{"compound": "R-3m RbSmS2(10-14) on Cmcm BaZnOS(010)", "method": "r2SCAN+rVV10 with HSE06 band edges", "remark": "4f levels left out", "valence band lineup (RbSmS2 measured from BaZnOS) [eV]": 0.41, "conduction band lineup (RbSmS2 measured from BaZnOS) [eV]": 0.12}
{"compound": "MoSe2(0001) on top of CuScO2(10-10)", "method": "r2SCAN+rVV10 with HSE06 band edges", "valence band lineup (MoSe2 measured from CuScO2) [eV]": 0.44, "conduction band lineup (MoSe2 measured from CuScO2) [eV]": -1.81}
{"compound": "Bi2In4S9(100) on top of NaLuS2(10-14)", "method": "r2SCAN+rVV10 with HSE06 band edges", "valence band lineup (Bi2In4S9 measured from NaLuS2) [eV]": -1.10, "conduction band lineup (Bi2In4S9 measured from NaLuS2) [eV]": -2.05}
{"compound": "XeF4(10-2) on top of InP(110)", "method": "r2SCAN+rVV10 with HSE06 band edges", "valence band lineup (XeF4 measured from InP) [eV]": -0.574, "conduction band lineup (XeF4 measured from InP) [eV]": 2.69}
{"compound": "trigonal La2O3(0001) on top of La2Pd2O5(100)", "method": "r2SCAN+rVV10 with HSE06 band edges", "valence band lineup (La2O3 measured from La2Pd2O5) [eV]": -0.26, "conduction band lineup (La2O3 measured from La2Pd2O5) [eV]": 2.16}
{"compound": "Sr2ZnN2(001) on top of ZnSe(110)", "method": "r2SCAN+rVV10 with HSE06 band edges", "valence band lineup (Sr2ZnN2 measured from ZnSe) [eV]": 0.98, "conduction band lineup (Sr2ZnN2 measured from ZnSe) [eV]": 0.26}
{"compound": "SrCO3(101) on top of NdBO3(101)", "method": "r2SCAN+rVV10 with HSE06 band edges", "remark": "4f levels left out", "valence band lineup (SrCO3 measured from NdBO3) [eV]": -0.332, "conduction band lineup (SrCO3 measured from NdBO3) [eV]": -0.353}
{"compound": "SnSe(010) (Cmcm) on top of SiB3(100)", "method": "r2SCAN+rVV10 with HSE06 band edges", "valence band lineup (SnSe measured from SiB3) [eV]": 1.19, "conduction band lineup (SnSe measured from SiB3) [eV]": -0.512}
{"compound": "K2PtS2(001) on top of SnTe(100)", "method": "r2SCAN+rVV10 with HSE06 band edges", "valence band lineup (K2PtS2 measured from SnTe) [eV]": -0.119, "conduction band lineup (K2PtS2 measured from SnTe) [eV]": 2.03}
{"compound": "GaP(100) on top of InGaP2(001) [zincblende (100)], coincidence cell 3", "method": "r2SCAN+rVV10 with dielectric-dependent hybrid r2SCAN band edges", "remark": "not checked against measurements", "valence band lineup (GaP measured from InGaP2) [eV]": -0.12, "conduction band lineup (GaP measured from InGaP2) [eV]": 0.29}
{"compound": "SrS2(112) on top of BaSnO3(110)", "method": "r2SCAN+rVV10 with HSE06 band edges", "valence band lineup (SrS2 measured from BaSnO3) [eV]": 2.85, "conduction band lineup (SrS2 measured from BaSnO3) [eV]": 2.64}
{"compound": "Ca3WO6(10-1) on top of MnF2(100)", "method": "r2SCAN+rVV10 with HSE06 band edges", "valence band lineup (Ca3WO6 measured from MnF2) [eV]": -0.740, "conduction band lineup (Ca3WO6 measured from MnF2) [eV]": -0.938}